We ran r²SCAN on rhombohedral zirconium bismuth phosphide (Zr2BiP) (R3m) and found that its energy above the convex hull is 44 meV atom⁻¹, its atomization energy per atom is 5.34 eV/atom, its DOS at EF is 0.09 per eV per atom, its Sommerfeld constant without mass enhancement is 0.88 mJ/(mol K²), its ρ is 7.96 g/cm3 and its formation energy E_f calculated with spin–orbit coupling (SOC) is -1.065 eV/atom.

We ran r²SCAN on monoclinic intermetallic LaY3Sc (C2/c) and found that its energy above the convex hull is 91 meV atom⁻¹, its atomization energy per atom is 3.97 eV/atom, its DOS at EF is 0.88 per eV per atom, its Sommerfeld constant without mass enhancement is 10.35 mJ/(mol K²) and its ρ is 4.59 g/cm3.

When tetragonal lanthanum rhodium germanide (LaRh2Ge2) (I4/mmm) is calculated with r²SCAN, the energy above the convex hull is 0.0 meV atom⁻¹, the atomization energy per atom is 5.48 eV/atom, the DOS at EF is 0.48 per eV per atom, the Sommerfeld constant without mass enhancement is 5.70 mJ/(mol K²) and the ρ is 8.71 g/cm3.

When La2RhP (Amm2) is calculated with r²SCAN, the energy above the convex hull is 124 meV atom⁻¹, the atomization energy per atom is 5.37 eV/atom, the DOS at EF is 0.18 per eV per atom, the Sommerfeld constant without mass enhancement is 1.68 mJ/(mol K²) and the ρ is 6.98 g/cm3.

We ran r²SCAN on trigonal intermetallic Y3Mg2Ga (P-3m1) and found that its energy above the convex hull is 44 meV atom⁻¹, its atomization energy per atom is 3.40 eV/atom, its DOS at EF is 0.81 per eV per atom, its Sommerfeld constant without mass enhancement is 11.52 mJ/(mol K²) and its ρ is 4.16 g/cm3.

When hexagonal intermetallic La3RhIn5 (P-62m) is calculated with r²SCAN, the energy above the convex hull is 0.0 meV atom⁻¹, the atomization energy per atom is 3.98 eV/atom, the DOS at EF is 0.47 per eV per atom, the Sommerfeld constant without mass enhancement is 9.90 mJ/(mol K²) and the ρ is 7.53 g/cm3.

We ran r²SCAN+rVV10 on tetragonal silver mercury tin telluride (Ag2HgSnTe4) (I-42m) and found that its energy above the convex hull is 20 meV atom⁻¹, its atomization energy per atom is 2.71 eV/atom, its DOS at EF is 0.009 per eV per atom, its Sommerfeld constant without mass enhancement is 0.16 mJ/(mol K²), its ρ is 6.51 g/cm3 and its formation energy E_f calculated with spin–orbit coupling (SOC) is -0.140 eV/atom.

When tetragonal intermetallic ScZrPd2 (P4/mmm) is calculated with r²SCAN, the energy above the convex hull is 58 meV atom⁻¹, the atomization energy per atom is 5.22 eV/atom, the DOS at EF is 0.88 per eV per atom, the Sommerfeld constant without mass enhancement is 8.24 mJ/(mol K²) and the ρ is 7.93 g/cm3.

We ran r²SCAN on V5W2Cr2 (P-1) and found that its energy above the convex hull is 57 meV atom⁻¹, its atomization energy per atom is 5.13 eV/atom, its DOS at EF is 0.89 per eV per atom, its Sommerfeld constant without mass enhancement is 18.90 mJ/(mol K²), its ρ is 9.79 g/cm3 and its formation energy E_f calculated with spin–orbit coupling (SOC) is 0.021 eV/atom.

When tetragonal barium palladium platinum antimonide (Ba2PdPt3Sb4) (P-4m2) is calculated with r²SCAN, the energy above the convex hull is 0.0 meV atom⁻¹, the atomization energy per atom is 4.44 eV/atom, the DOS at EF is 0.51 per eV per atom, the Sommerfeld constant without mass enhancement is 12.0 mJ/(mol K²), the ρ is 9.91 g/cm3 and the formation energy E_f calculated with spin–orbit coupling (SOC) is -0.880 eV/atom.

We ran r²SCAN+rVV10 on monoclinic AsBaSb2 (C2/m) and found that its energy above the convex hull is 47 meV atom⁻¹, its atomization energy per atom is 3.40 eV/atom, its DOS at EF is 0.14 per eV per atom, its Sommerfeld constant without mass enhancement is 1.32 mJ/(mol K²), its ρ is 5.80 g/cm3 and its formation energy E_f calculated with spin–orbit coupling (SOC) is -0.684 eV/atom.

We ran r²SCAN on Y2Zn3Ga4Al (P-4m2) and found that its energy above the convex hull is 14 meV atom⁻¹, its atomization energy per atom is 3.26 eV/atom, its DOS at EF is 0.26 per eV per atom, its Sommerfeld constant without mass enhancement is 6.1 mJ/(mol K²) and its ρ is 6.23 g/cm3.

We ran r²SCAN on tetragonal intermetallic Y2Cu4Ga3Sn (P-4m2) and found that its energy above the convex hull is 44 meV atom⁻¹, its atomization energy per atom is 4.01 eV/atom, its DOS at EF is 0.41 per eV per atom, its Sommerfeld constant without mass enhancement is 9.7 mJ/(mol K²), its ρ is 7.17 g/cm3 and its formation energy E_f calculated with spin–orbit coupling (SOC) is -0.449 eV/atom.

We ran r²SCAN on YRu2Sb2 (I4/mmm) and found that its energy above the convex hull is 180 meV atom⁻¹, its atomization energy per atom is 4.83 eV/atom, its DOS at EF is 0.44 per eV per atom, its Sommerfeld constant without mass enhancement is 5.15 mJ/(mol K²), its ρ is 8.47 g/cm3 and its formation energy E_f calculated with spin–orbit coupling (SOC) is -0.460 eV/atom.

When tetragonal intermetallic Hf4AgAu (P4/mmm) is calculated with r²SCAN, the energy above the convex hull is 0.0 meV atom⁻¹, the atomization energy per atom is 5.57 eV/atom, the DOS at EF is 0.32 per eV per atom, the Sommerfeld constant without mass enhancement is 4.56 mJ/(mol K²), the ρ is 13.83 g/cm3 and the formation energy E_f calculated with spin–orbit coupling (SOC) is -0.292 eV/atom.

When Rh4ZnGa3 (Pmmm) is calculated with r²SCAN, the energy above the convex hull is 8 meV atom⁻¹, the atomization energy per atom is 4.69 eV/atom, the DOS at EF is 0.18 per eV per atom, the Sommerfeld constant without mass enhancement is 3.36 mJ/(mol K²) and the ρ is 10.61 g/cm3.

When tetragonal AsO6Rh2 (P42/mnm) is calculated with r²SCAN, the energy above the convex hull is 0.0 meV atom⁻¹, the atomization energy per atom is 4.48 eV/atom, the DOS at EF is 0.21 per eV per atom, the Sommerfeld constant without mass enhancement is 4.41 mJ/(mol K²) and the ρ is 6.94 g/cm3.

We ran r²SCAN on Sc5TiZn6 (Cmmm) and found that its energy above the convex hull is 15 meV atom⁻¹, its atomization energy per atom is 3.17 eV/atom, its DOS at EF is 0.65 per eV per atom, its Sommerfeld constant without mass enhancement is 18.4 mJ/(mol K²) and its ρ is 5.12 g/cm3.

When tetragonal BiGe2Pd7 (I4/mmm) is calculated with r²SCAN, the energy above the convex hull is 21 meV atom⁻¹, the atomization energy per atom is 4.27 eV/atom, the DOS at EF is 0.40 per eV per atom, the Sommerfeld constant without mass enhancement is 9.3 mJ/(mol K²), the ρ is 10.91 g/cm3 and the formation energy E_f calculated with spin–orbit coupling (SOC) is -0.370 eV/atom.

We ran r²SCAN on Ti2NbB6 (P6/mmm) and found that its energy above the convex hull is 0.0 meV atom⁻¹, its atomization energy per atom is 6.89 eV/atom, its DOS at EF is 0.22 per eV per atom, its Sommerfeld constant without mass enhancement is 4.68 mJ/(mol K²) and its ρ is 5.34 g/cm3.

When cubic tantalum ruthenium nitride (Ta4Ru2N) (Fd-3m) is calculated with r²SCAN, the energy above the convex hull is 40 meV atom⁻¹, the atomization energy per atom is 7.68 eV/atom, the DOS at EF is 0.28 per eV per atom, the Sommerfeld constant without mass enhancement is 4.55 mJ/(mol K²), the ρ is 15 g/cm3 and the formation energy E_f calculated with spin–orbit coupling (SOC) is -0.660 eV/atom.

We ran r²SCAN on orthorhombic GeO2Y3 (Immm) and found that its energy above the convex hull is 353 meV atom⁻¹, its atomization energy per atom is 5.86 eV/atom, its DOS at EF is 0.37 per eV per atom, its Sommerfeld constant without mass enhancement is 5.16 mJ/(mol K²) and its ρ is 5.81 g/cm3.

We ran r²SCAN on monoclinic As2S3Sc6Si (C2/m) and found that its energy above the convex hull is 18 meV atom⁻¹, its atomization energy per atom is 5.36 eV/atom, its DOS at EF is 0.29 per eV per atom, its Sommerfeld constant without mass enhancement is 8.2 mJ/(mol K²) and its ρ is 3.92 g/cm3.

When orthorhombic intermetallic TaFe5Pt6 (Cmmm) is calculated with r²SCAN, the energy above the convex hull is 10 meV atom⁻¹, the atomization energy per atom is 5.88 eV/atom, the DOS at EF is 0.53 per eV per atom, the Sommerfeld constant without mass enhancement is 14.9 mJ/(mol K²), the ρ is 15.84 g/cm3 and the formation energy E_f calculated with spin–orbit coupling (SOC) is -0.418 eV/atom.

We ran r²SCAN on Ba2PdSbO6 (Fm-3m) and found that its energy above the convex hull is 38 meV atom⁻¹, its atomization energy per atom is 4.77 eV/atom, its DOS at EF is 0.13 per eV per atom, its Sommerfeld constant without mass enhancement is 3.0 mJ/(mol K²), its ρ is 7.22 g/cm3 and its formation energy E_f calculated with spin–orbit coupling (SOC) is -1.990 eV/atom.

When FePt12Cu3 (P4/mmm) is calculated with r²SCAN, the energy above the convex hull is 5 meV atom⁻¹, the atomization energy per atom is 5.46 eV/atom, the DOS at EF is 0.87 per eV per atom, the Sommerfeld constant without mass enhancement is 32.6 mJ/(mol K²), the ρ is 18.54 g/cm3 and the formation energy E_f calculated with spin–orbit coupling (SOC) is -0.162 eV/atom.

When orthorhombic hafnium zirconium cobalt silicide (Hf2ZrCo4Si4) (Immm) is calculated with r²SCAN, the energy above the convex hull is 16 meV atom⁻¹, the atomization energy per atom is 5.85 eV/atom, the DOS at EF is 0.42 per eV per atom, the Sommerfeld constant without mass enhancement is 10.8 mJ/(mol K²), the ρ is 8.70 g/cm3 and the formation energy E_f calculated with spin–orbit coupling (SOC) is -0.763 eV/atom.

We ran r²SCAN on orthorhombic manganese nickel arsenide (Mn2Ni5As3) (Cmc21) and found that its energy above the convex hull is 62 meV atom⁻¹, its atomization energy per atom is 4.11 eV/atom, its DOS at EF is 0.52 per eV per atom, its Sommerfeld constant without mass enhancement is 12.3 mJ/(mol K²) and its ρ is 8.05 g/cm3.

When cubic barium americium osmium oxide (Ba2AmOsO6) (Fm-3m) is calculated with r²SCAN, the energy above the convex hull is 0.0 meV atom⁻¹, the atomization energy per atom is 5.73 eV/atom, the DOS at EF is 0.08 per eV per atom, the Sommerfeld constant without mass enhancement is 1.9 mJ/(mol K²), the ρ is 8.80 g/cm3 and the formation energy E_f calculated with spin–orbit coupling (SOC) is -2.607 eV/atom.

When orthorhombic yttrium gold tin telluride (YAuSnTe3) (Cmcm) is calculated with r²SCAN+rVV10, the energy above the convex hull is 67 meV atom⁻¹, the atomization energy per atom is 3.93 eV/atom, the DOS at EF is 0.02 per eV per atom, the Sommerfeld constant without mass enhancement is 0.30 mJ/(mol K²), the ρ is 7.59 g/cm3 and the formation energy E_f calculated with spin–orbit coupling (SOC) is -0.735 eV/atom.

We ran r²SCAN on HfZn (Pm-3m) and found that its energy above the convex hull is 11 meV atom⁻¹, its atomization energy per atom is 4.15 eV/atom, its DOS at EF is 0.23 per eV per atom, its Sommerfeld constant without mass enhancement is 1.10 mJ/(mol K²), its ρ is 11.48 g/cm3 and its formation energy E_f calculated with spin–orbit coupling (SOC) is -0.237 eV/atom.

When monoclinic intermetallic LaMg11Zn (C2/m) is calculated with r²SCAN, the energy above the convex hull is 2 meV atom⁻¹, the atomization energy per atom is 1.96 eV/atom, the DOS at EF is 0.36 per eV per atom, the Sommerfeld constant without mass enhancement is 11.0 mJ/(mol K²) and the ρ is 2.60 g/cm3.